Calculated properties

Compound	Symmetry	Case	Functional	Remark	Result
Nb4NiP (niobium nickel phosphide)	P4/mcc	(001)-oriented surface, top layer a half layer of NiP, then 4 Nb	r²SCAN	-	mean tensile surface stress (τ_11 + τ_22)/2 2.0 N/m
MgKBO3	P2_13	-	r²SCAN+rVV10	-	E_form -2.7 eV/atom
Sn3O4 (tin oxide)	P2_1/c	vacancy on the O sublattice (V_O), site 4e at 0.23 0.68 0.5	r²SCAN+rVV10 with HSE06 band edges	further charges may be stable	unpaired electron number in the q = +2 state 0.00; unpaired electron number in the q = +1 state 1; unpaired electron number in the q = 0 state 0.00; unpaired electron number in the q = -1 state 1
ErCu3Fe4O12	Im-3	-	r²SCAN+U	-	incompressibility 213 GPa
ReBa2O3N	Cmcm	-	r²SCAN	-	DOS at E_F with SOC 0.31 per eV per atom
ZnVO3 (zinc vanadium oxide)	Pnma	-	r²SCAN+U	without LO-TO splitting	highest optical phonon frequency at Γ 746 1/cm
SrBa2SbO6	R-3	-	r²SCAN	-	mean atoms-in-molecules (AIM) charge on Ba 1.60 e; mean atoms-in-molecules (AIM) charge on Sr 1.59 e; mean atoms-in-molecules (AIM) charge on Sb 3.05 e; mean atoms-in-molecules (AIM) charge on O -1.31 e
CrUSe3 (chromium uranium selenide)	Pnma	-	r²SCAN	-	Fermi-level DOS projected onto Cr 3d orbitals (per eV per Cr atom) 0.35; Fermi-level DOS projected onto U 6d orbitals (per eV per U atom) 0.10; Fermi-level DOS projected onto U 5f orbitals (per eV per U atom) 1.43; Fermi-level DOS projected onto Se 4p orbitals (per eV per Se atom) 0.12
Pt5Bi8I3 (platinum bismuth iodide)	C2/m	-	r²SCAN+rVV10	-	DOS at E_F with SOC 0.29 per eV per atom
a-O66.67Si33.33	-	Sr incorporated on the Si site (Sr_Si)	HSE	this method missed its lab check; a learned potential made the glass; HSE06 spreads holes too much in silica	1σ site-to-site variation in the vertical trap level above E_V, charge state change -1 to 0 0.15 eV; 1σ site-to-site variation in the vertical trap level above E_V, charge state change -1 to -2 0.51 eV; 1σ site-to-site variation in the vertical trap level above E_V, charge state change -2 to -1 0.32 eV
Y2RhGa	Fm-3m	-	r²SCAN+rVV10	-	V/N 21 Å^3/atom
Zr2TaSe6 (zirconium tantalum selenide)	P-1	As incorporated on the Se sublattice (As_Se) (next to 2 Ta and 1 Zr), 1 in 24	r²SCAN+D3(BJ)	-	lattice parameter a 3.678 angstrom; b lattice parameter 7.673 angstrom; lattice constant c 8.429 angstrom; average of the 3 shortest interatomic distances from the doping site 2.583 angstrom; volumetric strain based on volume per atom 0.281 %